Simulation summary

- ScNi5Si2 [Immm]: r2SCAN convex hull distance ΔE_hull 75 meV per atom, cohesive energy (E_coh) 5.15 eV per atom, density of states at the Fermi level 0.49 per eV per atom, Sommerfeld parameter γ from the bare DOS at EF 9.20 mJ/(mol K²), density ρ 6.58 g cm⁻³
- MnP-type NiGe: PBEsol+DMFT γ 1.372 mJ/(mol K²)